Q: What does r²SCAN+rVV10 give for YInPo2 (R-3m)?
A: The ΔEf is -0.90 eV/atom.

Q: What does LDA give for LaHgPO (P4/nmm) (remark: without LO-TO splitting)?
A: The highest phonon wavenumber at q = 0 (without LO–TO splitting) is 423 cm⁻¹.

Q: What does r²SCAN with HSE06 band edges give for lithium on the magnesium site in magnesium metaphosphate (C2/c) (direct coordinates 0.25 0.25 0, Wyckoff symbol 4c) (remark: further charges may be stable)?
A: The zero-phonon line for electron capture in charge state 0 is 5.69 eV, the dFC (electron capture, initial charge state 0) is 1.53 eV, the mean phonon energy Eph for capture of an electron by the 0 charge state is 104 meV, the lower bound on the Huang–Rhys factor S for electron capture in charge state 0 is 14.6, the classical energy barrier to non-radiative electron capture by the defect in charge state 0 is 2.83 eV and the free-to-bound emission peak (radiative electron capture, initial q = 0) is 4.16 eV.

Task: estimate the r2SCAN result for Ba₈AgAu₄ (C2/m).
Answer: 5d-projected local density of states at the Fermi level per eV per barium atom 1.06, 4d-projected local density of states at the Fermi level per eV per silver atom 0.021 and 5d-projected local density of states at the Fermi level per eV per gold atom 0.041

Task: estimate the PBEsol+SOC result for La2MnO4 (I4/mmm) (at 16 GPa).
Answer: net spin moment 0.00 μB/atom

Q: What does r2SCAN give for Ca₂Pt₇AlSi₃ (I4̄m2)?
A: The stiffness coefficient c11 is 226 GPa, the stiffness coefficient c12 is 119 GPa, the stiffness coefficient c13 is 125 GPa, the stiffness coefficient c33 is 224 GPa, the stiffness coefficient c44 is 56.4 GPa and the stiffness coefficient c66 is 76.1 GPa.

Q: What does PET-MAD-S 1.6 (machine-learned potential) give for V2PdAgS4 (P312)?
A: The ΔEf is -0.86 eV/atom.

Q: What does r2SCAN give for NaLaBe₂H₈ (P3̄)?
A: The volume is 11.0 A^3/atom.

Q: What does r2SCAN give for the (3 3 1) surface plane of pyrochlore bismuth tin oxide (remark: may be polar)?
A: The surface energy γ is 1.07 J/m2.

Task: estimate the r²SCAN+rVV10 result for Im-3m Ta(110) on Fm-3m DyH2(111).
Answer: interfacial work of separation 2.47 J/m2, shortest interatomic distance across the interface 1.98 Å and work function of Ta minus that of DyH₂ 2.03 eV

Task: estimate the band alignment in G0W0 (on r²SCAN's bands) result for the (101̄0) surface plane of RaZn₃O₄ (P3₁21).
Answer: IP (G0W0, most stable surface) 5.69 eV and surface electron affinity from one-shot GW 2.53 eV

Q: What does r2SCAN give for Ba₂LiAuAs₂ (P6̄m2) (+2% biaxial strain parallel to (101̄0), zero out-of-plane strain)?
A: The lowest q = 0 optical phonon frequency ν_opt (minus sign if imaginary) is 56.48 cm⁻¹.